compound & symmetry & theory & average bond length from Zn to its 4 closest atoms [angstrom] \\
\hline
CdZn2S3 & Cc & DFT (r2SCAN) & 2.343 \\